DFT results

crystal  symmetry  method  result
Ba2Sr3Zn7  P-62m, No. 189  r2SCAN  volume of the conventional unit cell (12 atoms) 365.9 Å³; volume per atom 30.49 Å³
RbNd2CuS4  Cmcm, No. 63  r²SCAN+rVV10  conventional cell volume 798.4 Å³; number of formula units Z 4
TbPS  Pnma, No. 62  r2SCAN  unit-cell volume 483.4 Å³; number of formula units Z 8
Cs2CuInCl6  Fm-3m  PET-OMAD-S (machine-learned potential)  volume of the unit cell 1027 Å³; number of atoms in the cell 40